Compound  Symmetry  Method  Result
Ag₂CuPO₄  C2/c, no. 15  r2SCAN+rVV10  volume of the unit cell (Z = 8) 823.7 Å³; volume per atom 12.87 Å³
ilmenite-type NiMnO₃  -  SevenNet-l3i5 (machine-learned potential)  volume of the unit cell (hexagonal axes) 298.0 Å³; number of atoms in the cell 30
Ni₆CuAgIn₄  I4/mmm, no. 139  PET-OMat-S (machine-learned potential)  volume of the unit cell (24 atoms) 350.9 Å³; volume per atom 14.62 Å³
WNb  P21/m  HSE06  volume of the unit cell 66.42 Å³; number of formula units Z 2
HoFeO₃  Pnma, no. 62  RPBE  volume of the unit cell 233.4 Å³; number of formula units Z 4
Ge₂Sb₂Te₅  Cm, no. 8  PBEsol  volume of the unit cell (18 atoms) 535.8 Å³
LiVO(PO₄)·2H₂O  Cmce, no. 64  r2SCAN+U  volume of the unit cell 1025 Å³; number of formula units Z 8
PuCl₃  P6₃/m, no. 176  r2SCAN  volume of the unit cell 202.6 Å³; number of atoms in the cell 8; volume per atom 25.32 Å³
CsAg₂YCl₆  R3̄, no. 148  LDA  volume of the unit cell (hexagonal axes) 897.5 Å³; number of atoms in the cell 30
Ba2FeTaO6  P4/mmm  PET-OMat-S (machine-learned potential)  volume of the unit cell (Z = 1) 138.8 Å³; volume per atom 13.88 Å³
cubic CsPbCl₃  Pm3̄m, no. 221  vdW-DF-C09  volume of the unit cell 176.9 Å³; number of formula units Z 1; volume per atom 35.39 Å³
B₃As₂Sb  Imm2, no. 44  r2SCAN  volume of the unit cell 180.8 Å³; number of formula units Z 2
Co₆HfTaTiSi₆  Fmm2, no. 42  PBEsol  volume of the unit cell (Z = 4) 756.3 Å³
TlHgScF₆  P312, no. 149  r2SCAN  volume of the unit cell 168.7 Å³; number of formula units Z 1
BiF₃  Pnma, no. 62  r2SCAN+D4  volume of the unit cell 217.9 Å³; number of atoms in the cell 16
RbIrTe₂  P6₃/mmc, no. 194  MACE-MPA-0+D3(BJ) (machine-learned potential)  volume of the unit cell (Z = 2) 229.7 Å³; volume per atom 28.71 Å³